DFT results

Na$_{5}$C$_{4}$S$_{2}$ (Cmcm) by r²SCAN => total magnetic moment 0.00 μB/formula unit
La$_{4}$Ti$_{2}$MgZnN$_{2}$ (I4/mmm) by GGA-PBEsol (remark: another spin order may be lower) => total magnetic moment 2.16 μB/formula unit
NdMg$_{3}$Pt$_{3}$In$_{2}$ (Amm2) by r²SCAN (remark: 4f moments left out) => total magnetic moment 0.00 μB/formula unit
anti-Th3P4-type La$_{4}$Bi$_{3}$ by r²SCAN+rVV10 => total magnetic moment 2.58 μB/formula unit
VMoCl6 (Fdd2) by r²SCAN+U+rVV10 => total magnetic moment 5.00 μB/formula unit
LiWO$_{3}$ (Cc) by r²SCAN+U (remark: the magnetic order is undecided) => total magnetic moment 1.0 μB/formula unit
SmVO4 (I41/a) by r²SCAN (remark: 4f moments left out) => total magnetic moment 0.00 μB/formula unit
Ni$_{5}$Cu$_{7}$ (P3m1) by GGA-PBEsol (remark: another spin order may be lower) => total magnetic moment 1.8 μB/formula unit
FeSn (Cmmm) by HSE (remark: another spin order may be lower) => total magnetic moment 2.79 μB/formula unit
Cd2TaNbO6 (Ima2) by r²SCAN => total magnetic moment 0.00 μB/formula unit
Li$_{2}$MnOSe (P4/mmm) by r²SCAN+rVV10 => total magnetic moment 0.00 μB/formula unit
YAlS$_{3}$ (Pnma) by r²SCAN => total magnetic moment 0.00 μB/formula unit
ThNi$_{2}$B$_{2}$ (I4/mmm) by r²SCAN => total magnetic moment 0.00 μB/formula unit
Fe$_{3}$Ir$_{2}$Ni$_{5}$ (P3m1) by r²SCAN (remark: another spin order may be lower) => total magnetic moment 12.74 μB/formula unit
Ca$_{5}$TiMn$_{4}$O$_{15}$ (Pmm2) by r²SCAN (remark: another spin order may be lower) => total magnetic moment 12.0 μB/formula unit
BaCeCo$_{2}$O$_{6}$ (P4/mmm) by HSE (remark: doubtful) => total magnetic moment 0.00 μB/formula unit
K$_{2}$PbO$_{3}$ (Cmc2$_{1}$) by r²SCAN => total magnetic moment 0.00 μB/formula unit
Fe$_{2}$SbSe (P$\bar{6}$m2) by LDA (remark: another spin order may be lower) => total magnetic moment 2.45 μB/formula unit
KSnTe$_{2}$ (I4/mcm) by r²SCAN+rVV10 => total magnetic moment 0.00 μB/formula unit
AlNiF6 (R-3) by GGA-PBEsol (remark: doubtful: two programs disagree under PBEsol; other calculations of this phase find no net moment) => total magnetic moment 3.00 μB/formula unit
NaNd2RuO6 (P21/c) by r²SCAN (remark: 4f moments left out) => total magnetic moment 0.00 μB/formula unit
CeCoNiBi$_{2}$ (P4/nmm) by r²SCAN+SOC (remark: doubtful) => total magnetic moment 0.42 μB/formula unit
CuAl$_{4}$P$_{3}$S$_{2}$ (I$\bar{4}$m2) by r²SCAN+rVV10 => total magnetic moment 0.00 μB/formula unit
spinel ZnFeCrO$_{4}$ (Imma) by r²SCANh => total magnetic moment 2.00 μB/formula unit